PET-OMat-S (machine-learned potential) run on cubic Zn3Al (No. 221) finished: unit-cell volume = 61.79 Å³, number of atoms in the cell = 4, volume per atom = 15.45 Å³